Simulation summary

RuCu16Si7O24 [P1]
functional: B3LYP
remark: the magnetic order is undecided
magnetic moment: 2.00 μB/formula unit

cobalt oxide (CoO2) [Pnma]
functional: r²SCAN+U
net magnetic moment per formula unit: 0.00 μB

HgSnS3 [P21/m]
functional: r2SCAN meta-GGA
magnetic moment per formula unit: 0.00 μB

Cd2Mn2SSe3 [P1]
functional: PBEsol+SOC
net moment: 0.00 μB per formula unit

RbCuC2 [P4/mmm]
functional: HSE06 hybrid DFT
total magnetic moment: 0.00 μB per formula unit

FeIrSn intermetallic [F-43m]
functional: r2SCAN meta-GGA
net moment per formula unit: 3.01 μB

Al6PtNiCo2Rh2 [Imm2]
functional: DFT-LDA
remark: another spin order may be lower
net moment: 0.80 μB per formula unit

PtAgRu4 intermetallic [P4/mmm]
functional: DFT-LDA
magnetic moment per formula unit: 0.00 μB

Cu3Mn intermetallic [R-3m]
functional: optB88-vdW+SOC
remark: not the ground state
net moment per formula unit: 3.65 μB

Zr6FeCo intermetallic [Amm2]
functional: r2SCAN meta-GGA
magnetic moment: 0.00 μB per formula unit

Nb6AuAl intermetallic [Pm-3]
functional: r2SCAN meta-GGA
net moment: 1.91 μB/formula unit

lithium titanium oxide (Li4Ti5O12) [C2/c]
functional: r2SCAN meta-GGA
total magnetic moment: 0.00 μB/formula unit